Computed values

With r²SCAN+rVV10, we obtain for BaOsCl6 in R-3m, #166 an ab-plane effective electron mass of 7.9 m_0 and an electron effective mass along [001] of 6.5 m_0. Calculations on BaZnSiS4 in Fdd2, #43 with r²SCAN+rVV10 yield an electron effective mass along b of 0.53 m_0, an electron effective mass along [001] of 0.84 m_0 and an electron effective mass along a of 1.6 m_0. Calculations on Tm2O2S (thulium oxysulfide) in P-3m1, #164 with r2SCAN yield an ab-plane effective electron mass of 0.62 m_0 and an electron effective mass along [001] of 0.81 m_0. With r²SCAN+rVV10, we obtain for Sr3GeSe4 in Pmn21, #31 an electron effective mass along b of 0.24 m_0 and an electron effective mass along [001] of 0.25 m_0. With r²SCAN+rVV10, we obtain for RhTe2Br in C2/m, #12 an electron effective mass along b of 0.45 m_0, an electron mass 6° off the a-axis of 0.76 m_0 and an electron effective mass at 6° from the normal to the ab plane of 1.1 m_0. With r²SCAN+U, we obtain for SrLaMnNbO6 in Pc, #7 an electron effective mass along b of 3.8 m_0, an electron effective mass at 14° from the normal to the ab plane of 4.3 m_0 and an electron mass 14° off the a-axis of 5.6 m_0. With r²SCAN+rVV10, we obtain for Ca2CdSnCl8 in P2/m, #10 an electron effective mass along b of 0.77 m_0, an electron effective mass at 16° from the normal to the ab plane of 1.8 m_0 and an electron mass 16° off the a-axis of 3.3 m_0. With r²SCAN+rVV10, we obtain for GaS (gallium monosulfide) in R-3m, #166 an ab-plane effective electron mass of 0.56 m_0 and an electron effective mass along [001] of 0.45 m_0. Calculations on Na2Cu2ThSe4 in C2/m, #12 with r2SCAN yield an electron effective mass along [001] of 0.49 m_0, an electron effective mass along b of 0.63 m_0 and an effective mass of electrons normal to the (100) plane of 5.8 m_0. With r2SCAN, we obtain for CdUO4 in R-3m an ab-plane effective electron mass of 2.5 m_0. Calculations on C4H4BaO6 (barium tartrate) in P212121, #19 with r²SCAN+rVV10 yield an electron effective mass along a of 1.9 m_0, an electron effective mass along b of 11 m_0 and an electron effective mass along [001] of 12 m_0. With r²SCAN+rVV10, we obtain for Cs2Bi2NpS6 in C2/m, #12 an electron effective mass along a of 9.9 m_0. With r²SCAN+U+rVV10, we obtain for MnPtCl6 in C2, #5 a m_e* (7° from [101]) of 1.0 m_0, an electron effective mass along b of 4.0 m_0 and a m_e* (6° from [10−1]) of 14 m_0. Calculations on C9H4Ag2N2O3 in C2/c, #15 with r²SCAN+rVV10 yield a m_e* (8° from [10−1]) of 0.56 m_0 and a m_e* (27° from [101]) of 0.95 m_0. Calculations on Sr3FeMoO7 in I4mm, #107 with r²SCAN+U yield an ab-plane effective electron mass of 5.6 m_0 and an electron effective mass along [001] of 30 m_0. Calculations on C26H18Cl6N2O2 in P-1 with r²SCAN+rVV10 yield a m_e* (19° from [10−1]) of 18 m_0.